GdCrI6 [C2] | r²SCAN+U+rVV10 | other spins edge below the valence band top 0.11 eV | other spins edge above the conduction band bottom 1.20 eV
RbTl2MoF6 [P21/c] | r²SCAN+U | other spins edge below the valence band top 1.79 eV | other spins edge above the conduction band bottom 0.09 eV
CsRbPuO3 [C2/c] | r²SCAN+U | other spins edge below the valence band top 1.00 eV | other spins edge above the conduction band bottom 0.37 eV
Gd(C2O4)Cl·3H2O [P2_1/c] | r²SCAN+rVV10 | other spins edge below the valence band top 0.01 eV | other spins edge above the conduction band bottom 0.03 eV
C32H28Cl2CuN4 [P-1] | r²SCAN+rVV10 | other spins edge below the valence band top 0.20 eV | other spins edge above the conduction band bottom 1.66 eV
U3F12·H2O [Cm] | r²SCAN+U | other spins edge below the valence band top 2.09 eV | other spins edge above the conduction band bottom 1.04 eV
Cs3Np3ZrS8 [R-3m] | r²SCAN+rVV10 | other spins edge below the valence band top 2.18 eV | other spins edge above the conduction band bottom 0.33 eV
C18H26N4NiO4 [P-1] | r²SCAN+rVV10 | other spins edge below the valence band top 0.29 eV | other spins edge above the conduction band bottom 0.33 eV